Formula	Symmetry	Case	Method	Calculated band-gap energy [eV]
titanium niobium boride (Ti2NbB2)	P4/mbm	with the lattice vectors of Ti2VB2	BEEF-vdW	0.0